First-principles data

With r2SCAN, we obtain for CrNi$_{2}$O$_{5}$ (#63) (remark: another spin order may be lower) a magnetic moment per formula unit of 4.0 μB.

With r2SCAN+U, we obtain for CaCuIrO5 (P-1) a total magnetic moment of 0.00 μB/formula unit.

Calculations on Ti$_{2}$AlTe$_{4}$ (#12) with r2SCAN yield a magnetic moment per formula unit of 2.80 μB.

With LDA, we obtain for Cu$_{2}$Ti (#63) (remark: other calculations of this phase find no net moment) a total spin moment of 0.70 μB per formula unit.

With r2SCAN, we obtain for Rh$_{2}$MnAs (#71) a total magnetic moment of 4.33 μB per formula unit.

With r2SCAN+U, we obtain for Cr$_{8}$AlY$_{7}$Te$_{8}$O$_{48}$ (#2) a total spin moment of 0.00 μB per formula unit.

With r2SCAN, we obtain for Ti3GaN (Pm-3m) a total magnetic moment of 0.00 μB/formula unit.

Calculations on RuCaO$_{4}$ (#60) with r2SCAN yield a magnetic moment per formula unit of 0.00 μB.

With r2SCAN+U, we obtain for Mn$_{3}$Cu$_{3}$O$_{8}$ (#166) a magnetic moment of 8.00 μB/formula unit.

Calculations on FeMo2O4 (Cmcm) with r2SCAN+U yield a total magnetic moment per formula unit of 0.00 μB.

Calculations on MoCr$_{4}$N$_{3}$ (#194) with LDA yield a net moment m per formula unit of 0.00 μ_B.

With PBE, we obtain for PbFCl-type LaSeF a total spin moment of 0.00 μB per formula unit.

With PBEsol, we obtain for PtPo$_{7}$O$_{16}$ (#5) a magnetic moment of 0.00 μB per formula unit.

With PBEsol, we obtain for AlCu$_{2}$Co$_{2}$ (#139) (remark: another spin order may be lower) a total magnetic moment of 1.47 μB per formula unit.

Calculations on Mg$_{5}$GdSr$_{5}$LiO$_{12}$ (#4) with r2SCAN (remark: the magnetic order is undecided) yield a magnetic moment per formula unit of 7.00 μB.

Calculations on TiRhCuAgO$_{4}$ (#12) with r2SCAN+U (remark: the magnetic order is undecided) yield a magnetic moment per formula unit of 0.43 μB.

Calculations on Li$_{5}$CuBeO$_{11}$ (#8) with PBE yield a total spin moment of 0.09 μB/formula unit.

Calculations on OsHf$_{15}$O$_{32}$ (#1) with r2SCAN yield a total magnetic moment of 0.00 μB/formula unit.

Calculations on AlVO2(BO3) (Cc) with r2SCAN+U (remark: the magnetic order is undecided) yield a magnetic moment of 1.00 μB per formula unit.

With PBEsol, we obtain for Mg$_{2}$Ce$_{2}$Ba$_{2}$N$_{5}$ (#164) a magnetic moment per formula unit of 0.00 μB.

Calculations on BeTiAs (#129) with r2SCAN yield a total magnetic moment of 0.00 μB/formula unit.

With r2SCAN, we obtain for SrSi7P10 (P1) a magnetic moment of 0.00 μB per formula unit.

Calculations on Li2Mg3Sn2 (Ibam) with r2SCAN yield a magnetic moment of 0.00 μB per formula unit.

Calculations on Ti$_{3}$Li$_{10}$Si$_{2}$O$_{15}$ (#9) with r2SCAN yield a total spin moment of 0.00 μB per formula unit.